Within PET-OMat-S (machine-learned potential), triclinic MgLa<sub>6</sub>In (P1) is found to have a unit cell volume (Z = 1) of 271.3 Å³. tetragonal Rb<sub>2</sub>TiCl<sub>4</sub> (I4/mmm) was studied in r2SCAN+U+rVV10, where its unit cell volume equals 409.1 Å³, its number of formula units Z equals 2 and its volume per atom equals 29.22 Å³. trigonal BaAlSiH (P3m1) was studied in LDA, where its unit cell volume (4 atoms) equals 79.57 Å³ and its volume per atom equals 19.89 Å³. monoclinic BiRhSe (P2<sub>1</sub>/c) was studied in r2SCAN, where its cell volume V equals 264.5 Å³ and its number of atoms in the cell equals 12. orthorhombic YIrSeS<sub>2</sub> (Pnma) was studied in HSE06+D3, where its conventional cell volume equals 361.4 Å³, its number of formula units Z equals 4 and its volume per atom equals 18.07 Å³. Within HSE06, monoclinic Ti<sub>5</sub>Pt<sub>3</sub>Ni<sub>2</sub>Ge<sub>5</sub> (C2) is found to have a unit-cell volume (30 atoms) of 489.7 Å³. tetragonal LaScSi (I4/mmm) was studied in SevenNet-0 (machine-learned potential), where its conventional cell volume equals 305.5 Å³ and its number of formula units Z equals 4. Within r2SCAN, W3Mn8Al (P3m1) is found to have a cell volume of 157.9 Å³, a number of atoms in the cell of 12 and a volume per atom of 13.16 Å³. Within r2SCAN, tetragonal Zn<sub>2</sub>AuGaSe<sub>4</sub> (I-42m) is found to have a unit-cell volume of 377.5 Å³, a number of formula units Z of 2 and a volume per atom of 23.60 Å³. monoclinic LiAl<sub>2</sub>H<sub>7</sub> (C2/c) was studied in r2SCAN, where its cell volume equals 333.6 Å³, its number of formula units Z equals 4 and its volume per atom equals 8.340 Å³. tetragonal HfZrTi<sub>2</sub>O<sub>8</sub> (P-4m2) was studied in r2SCAN, where its cell volume V equals 153.3 Å³, its number of formula units Z equals 1 and its volume per atom equals 12.77 Å³. Within r2SCAN+rVV10, RbK2Au3As2 (R-3m) is found to have a volume of the conventional unit cell (hexagonal axes, 24 atoms) of 654.2 Å³ and a volume per atom of 27.26 Å³. RbAsH2 (Pmmn) was studied in r2SCAN, where its volume of the conventional unit cell (Z = 2) equals 196.3 Å³. Within SevenNet-l3i5 (machine-learned potential), tetragonal CaCu<sub>2</sub>O<sub>2</sub> (I4<sub>1</sub>/amd) is found to have a cell volume V of 269.9 Å³, a number of formula units Z of 4 and a volume per atom of 13.50 Å³. Within LDA, tetragonal Sr<sub>2</sub>SH<sub>2</sub> (I4/mmm) is found to have a cell volume (Z = 2) of 176.9 Å³ and a volume per atom of 17.69 Å³. Within r2SCAN, trigonal LiTlBaMgCrO<sub>4</sub>(AsO<sub>4</sub>)(PO<sub>4</sub>) (P-3) is found to have a unit cell volume (Z = 2) of 496.3 Å³ and a volume per atom of 13.06 Å³. tetragonal BaAg<sub>2</sub>SiS<sub>4</sub> (I-42m) was studied in r2SCAN, where its conventional cell volume equals 369.1 Å³ and its number of atoms in the cell equals 16. Within r2SCAN+D3(BJ)-ATM, tetragonal SrCaTi<sub>2</sub>N<sub>4</sub> (P4mm) is found to have a cell volume V of 110.8 Å³ and a number of formula units Z of 1. Li3Hg2Zn7In3S15 (Cm) was studied in r2SCAN, where its unit cell volume (Z = 2) equals 1207 Å³. orthorhombic CoIrSi<sub>2</sub> (Pmn2<sub>1</sub>) was studied in LDA, where its unit cell volume (Z = 2) equals 100.1 Å³. cubic SrTiO3 (Pm-3m) was studied in PET-OMAD-S+D3(BJ) (machine-learned potential), where its unit cell volume equals 57.65 Å³ and its number of formula units Z equals 1. Pt2Co2SiPd3 (Pm) was studied in PBEsol, where its cell volume V equals 107.7 Å³ and its number of atoms in the cell equals 8. BiTaS3 (Pma2) was studied in r2SCAN+rVV10, where its volume of the unit cell equals 427.2 Å³, its number of formula units Z equals 4 and its volume per atom equals 21.36 Å³. Within BEEF-vdW, FeCo2Mg4 (I4/mmm) is found to have a unit cell volume (Z = 2) of 236.2 Å³.